Calculated properties

Task: estimate the r2SCAN result for GaAsS3Se [P1].
Answer: unit cell volume 151.4 Å³ and number of formula units Z 1

Q: What does SCAN give for Rb₂BeO₂ [No. 139]?
A: The volume of the conventional unit cell (10 atoms) is 207.2 Å³ and the volume per atom is 20.72 Å³.

Q: What does r2SCAN give for Ti₂BO [No. 47]?
A: The unit cell volume is 160.6 Å³ and the number of atoms in the cell is 16.

Q: What does r2SCAN give for rock-salt CaSe [No. 225]?
A: The cell volume (8 atoms) is 209.0 Å³.

Q: What does r2SCAN+SOC give for Mg₂HgSeTe₂ [No. 119]?
A: The unit cell volume (12 atoms) is 378.4 Å³.

Task: estimate the PET-OMat-S (machine-learned potential) result for S [No. 154].
Answer: volume of the unit cell (3 atoms) 103.3 Å³ and volume per atom 34.43 Å³

Task: estimate the SevenNet-0 (machine-learned potential) result for Zr₄InBi [No. 65].
Answer: unit cell volume (Z = 2) 280.1 Å³

Q: What does WC give for RhNiCu₂ [No. 225]?
A: The cell volume V (16 atoms) is 191.4 Å³ and the volume per atom is 11.96 Å³.

Task: estimate the r2SCAN result for Nb₆CuPb [No. 200].
Answer: volume of the unit cell 143.2 Å³ and number of atoms in the cell 8

Task: estimate the r2SCAN result for kesterite-type Cu₂ZnSnS₄.
Answer: unit cell volume 317.3 Å³ and number of formula units Z 2

Q: What does PET-MAD-S 1.6+D3(BJ) (machine-learned potential) give for SrCaTe₂ [No. 166]?
A: The unit cell volume (hexagonal axes) is 411.2 Å³, the number of formula units Z is 3 and the volume per atom is 34.27 Å³.

Q: What does r2SCAN give for HoPd2Ge [Pnma]?
A: The cell volume (Z = 4) is 288.0 Å³ and the volume per atom is 18.00 Å³.

Q: What does PET-OMat-S (machine-learned potential) give for IrCo₇ [No. 225]?
A: The volume of the unit cell is 367.1 Å³ and the number of atoms in the cell is 32.

Q: What does r2SCAN+U give for MgMnF₅ [No. 2]?
A: The unit cell volume (Z = 2) is 173.9 Å³.

Task: estimate the LDA result for Ag₅Au₃Sb₄ [No. 25].
Answer: cell volume V 232.2 Å³ and number of atoms in the cell 12

Task: estimate the PBEsol result for Pd2Au5Ag2 [C2/m].
Answer: conventional cell volume 293.1 Å³ and number of formula units Z 2